Computed values

1. TaCsB2O6 in Pmn21, no. 31: r²SCAN energy above hull 0.0 meV/atom, cohesive energy 6.60 eV/atom, density 4.90 g/cm³, formation energy with spin-orbit coupling -2.791 eV/atom
2. FeCuBaF7 in Cc, no. 9: r2SCAN+U energy above hull 11 meV/atom, density 4.91 g/cm³